Computed values

crystal & symmetry & system & functional & result \\
\hline
TiIrCuAl5 & P3m1 & +3% biaxial strain in the (0001) plane & DFT (LDA) & density of states within about 0.2 eV of the Fermi level 0.543 states/eV per atom \\
Zr5Cu3 & P4/mmm & +1.5% biaxial strain in the (001) plane & DFT-PBEsol & density of states within about 0.2 eV of the Fermi level 0.861 states/eV per atom; energy relative to the unstrained cell 3.191 meV/atom; mean in-plane stress, positive in tension 1.755 GPa \\
Ta2Ni3(110) surface & P4/nmm & 4.4 Å film & optPBE-vdW & density of states within about 0.2 eV of the Fermi level 0.711 states/eV per atom \\
SrAg3Al2 & P6/mmm & +3% uniaxial strain along [0001], other dimensions held & hybrid DFT (HSE06) & density of states within about 0.2 eV of the Fermi level 0.359 states/eV per atom; uniaxial stress, positive in tension 4.079 GPa \\
Cu2MoCl6 & R-3 & - & rev-vdW-DF2 & density of states within about 0.2 eV of the Fermi level 0.486 states/eV per atom; spin polarisation near the Fermi level 99.99 %; largest spin moment on one atom 1.749 μB \\
Sc3HfPd4 & R-3m & - & HISS & density of states within about 0.2 eV of the Fermi level 0.471 states/eV per atom \\
ordered Ba1.5Sr0.5N2Cl & P1 & - & DFT (LDA) & density of states within about 0.2 eV of the Fermi level 0.444 states/eV per atom \\
Ta3Au & Cmmm & at 8 GPa & MGGAC & density of states within about 0.2 eV of the Fermi level 0.734 states/eV per atom; mean Fermi velocity 4.268 10⁵ m/s \\